{"formula": "triclinic CuAgHgSiSeTe3", "sg": "P1", "xc": "HSEsol", "calculated E_g (direct) [eV]": 0.600}
{"formula": "MgIr2O6", "sg": "P42/mnm", "xc": "DFT (r2SCAN)", "shear modulus G [GPa]": 99.0, "elastic modulus [GPa]": 259, "Poisson's coefficient ν": 0.31, "crystallographic density D_x [g/cm³]": 8.84, "modulus of hydrostatic compression [GPa]": 224, "A^U": 2.1}
{"formula": "rhombohedral MgSn(BO3)2", "sg": "R-3", "xc": "r²SCAN with independent particles and HSE06's gap, where absorption reaches 1 per μm", "remark": "by direct transitions alone, 0.12 eV above the indirect gap", "photon energy at α = 1 × 10⁴ cm⁻¹ [eV]": 6.02}
{"formula": "hexagonal Ba5Mg6", "sg": "P-6m2", "xc": "hybrid DFT (HSE06)", "density of states N(E) averaged over approximately E_F ± 0.4 eV [states/eV per atom]": 0.891, "modulus of rigidity (Hill average) [GPa]": 8.46, "isotropic Young's modulus in the Voigt–Reuss–Hill (VRH) scheme [GPa]": 21.67, "elastic stiffness constant C11 [GPa]": 29.13, "elastic stiffness constant C12 [GPa]": 10.00, "elastic stiffness constant C13 [GPa]": 8.70}
{"formula": "orthorhombic KLiI2", "sg": "Cmcm", "xc": "r²SCAN+rVV10", "energy above the ground-state hull [meV atom⁻¹]": 13, "cohesive energy per atom [eV/atom]": 2.88, "crystallographic density D_x [g/cm³]": 3.41, "formation enthalpy with spin-orbit coupling [eV/atom]": -1.502}
{"formula": "monoclinic Sr2ScSbO6", "case": "Sc antisite on the Sb site", "xc": "r²SCAN with HSE06 band edges", "remark": "further charges may be stable", "zero-phonon line for electron capture in charge state -1 [eV]": 4.45, "relaxation energy for electron capture in charge state -1 [eV]": 1.01, "avg. phonon energy (e⁻ capture at q = -1) [meV]": 59, "lower bound on the Huang–Rhys factor S for electron capture in charge state -1": 17.2, "classical CC-diagram barrier to nonradiative electron trapping by a defect of charge -1 [eV]": 2.95, "peak emission energy E_em for electron capture at charge -1 (if radiative) [eV]": 3.44}
{"formula": "trigonal CuAuBi", "sg": "P-3m1", "xc": "r²SCAN+rVV10", "main component V_zz of the EFG tensor at Cu [×10²¹ V/m²]": 1.92, "η of the EFG at Cu": 0.00, "modulus of the copper nuclear quadrupole coupling e²Qq/h [MHz]": 10.2, "highest nuclear quadrupole resonance frequency of copper [MHz]": 5.12, "main component V_zz of the EFG tensor at Bi [×10²¹ V/m²]": -9.99, "η of the EFG at Bi": 0.00}
{"formula": "scheelite-type barium molybdate", "case": "C atom occupying an O lattice site", "xc": "DD-RSH-CAM", "remark": "further charges may be stable", "(0/-) CTL above the VBM [eV]": 5.13, "(0/-) CTL below the CBM [eV]": 2.32, "(-/2-) CTL above the VBM [eV]": 5.68, "(-/2-) CTL below the CBM [eV]": 1.77}